Simulation summary

Crystal	Symmetry	Functional	Result
Ti3MoAl8	Amm2	MACE-MPA-0 (machine-learned potential)	cell volume (24 atoms) 374.0 Å³
TaAsO₄	Pmna	DFT-r2SCAN	volume of the unit cell (Z = 4) 336.5 Å³
B2 MgLa	Pm-3m	r2SCAN+D3(BJ)-ATM	volume of the conventional unit cell 61.60 Å³; number of formula units Z 1; volume per atom 30.80 Å³
TiV₂Mo	Fm3̄m	DFT (LDA)	cell volume 221.5 Å³; number of formula units Z 4
H3PO4	P21/c	DFT-PBEsol	volume of the unit cell (32 atoms) 336.0 Å³
TaCuAl	P6̄2m	DFT-PBEsol	volume of the unit cell 131.4 Å³; number of formula units Z 3; volume per atom 14.60 Å³
beta-mercury sulfide	F4̄3m	PET-MAD-S 1.6 (machine-learned potential)	cell volume (Z = 4) 209.2 Å³
CaScCu₂Pb₂	P3̄m1	r2SCAN+SOC	unit cell volume 131.9 Å³; number of atoms in the cell 6